Calculated properties

[DFT (r2SCAN)] La3Fe (space group P-1): energy above the convex hull = 185 meV per atom, cohesive energy Ec = 3.93 eV per atom, total DOS at the Fermi energy = 0.81 per eV per atom, bare Sommerfeld coefficient = 7.64 mJ/(mol K²), crystallographic density Dx = 6.35 g/cm^3